DFT results

Q: What does r2SCAN+rVV10 give for Ba₂ZnHfS₅ (Cmc2₁) (remark: without LO-TO splitting)?
A: The top zone-centre optical mode is 348 1/cm.

Task: estimate the GGA-PBEsol result for TiAuZn₄ (P6/mmm) (remark: without LO-TO splitting).
Answer: top zone-centre optical mode 242 1/cm

Task: estimate the GGA-PBEsol result for KSnH (Ama2) ((001) plane strained biaxially by -3%) (remark: without LO-TO splitting).
Answer: top zone-centre optical mode 1496 1/cm

Q: What does GGA-PBEsol give for SnSi₄O₉ (C2) (remark: without LO-TO splitting)?
A: The top zone-centre optical mode is 1067 1/cm.